Computed values

- Sc3MnC3 [Cmcm]: r2SCAN meta-GGA ΔE_f -0.52 eV per atom
- Mg4CdGeS4Te2 [#8]: BEEF-vdW (remark: doubtful: it includes the strain energy of another functional's geometry) ΔE_f -0.91 eV per atom
- Cs2La2TeS3 [#156]: r2SCAN+rVV10 ΔE_f -2.07 eV per atom
- WRu3N4 [#35]: r2SCAN meta-GGA ΔE_f 0.30 eV per atom
- Ba2Mg5Ga3 [#72]: r2SCAN meta-GGA ΔE_f -0.26 eV per atom
- Mg3InGa8 [#156]: r2SCAN meta-GGA ΔE_f 0.01 eV per atom
- Cs2KLa3Te3Se3 [P1]: r2SCAN meta-GGA ΔE_f -1.92 eV per atom
- nabimusaite (KCa12Si4O18(SO4)2F): r2SCAN meta-GGA ΔE_f -3.08 eV per atom
- rock-salt yttrium nitride [#225]: vdW-DF-cx ΔE_f -2.18 eV per atom [experimental value: formation enthalpy = -71.5 kcal/mol (fcc, 298 K)]
- Si3Te4 [#166]: r2SCAN meta-GGA (remark: doubtful: it includes the strain energy of another functional's geometry) ΔE_f 0.12 eV per atom
- Sr2Ag4InGa3 [P-4m2]: r2SCAN meta-GGA ΔE_f -0.32 eV per atom
- Sc3Ru2PdIn3 [#189]: r2SCAN meta-GGA ΔE_f -0.54 eV per atom
- Mg2Pd8As [#71]: r2SCAN meta-GGA ΔE_f -0.45 eV per atom
- SrAuF6 [#12]: r2SCAN meta-GGA ΔE_f -2.26 eV per atom
- Sr2PdSb [#11]: r2SCAN+rVV10 ΔE_f -0.89 eV per atom
- SbInO3 [R3c]: DFT (PBEsol) ΔE_f -1.42 eV per atom
- HfZr2N4 [Pnma]: r2SCAN meta-GGA ΔE_f -1.83 eV per atom
- Ni9In2Ga [P4/mmm]: r2SCAN meta-GGA ΔE_f -0.12 eV per atom
- Pd3Bi2Se [C2/c]: r2SCAN meta-GGA ΔE_f -0.24 eV per atom
- La3Tl4Sn2 [#12]: PET-OMat-S (machine-learned potential) ΔE_f -0.48 eV per atom
- YAlO3 (yttrium orthoaluminate) [#74]: DFT (PBEsol) ΔE_f -3.40 eV per atom [experimental value: YAlO3 (perovskite, Pnma): formation enthalpy = -1813.4 kJ/mol, or -3.7589 eV/atom (298 K)]
- CuPN2 [I-42d]: r2SCAN+rVV10 ΔE_f -0.33 eV per atom
- NaMn4FeW2O12 [#1]: r2SCAN+U ΔE_f -2.09 eV per atom
- InWO4 [#65]: r2SCAN+U ΔE_f -2.08 eV per atom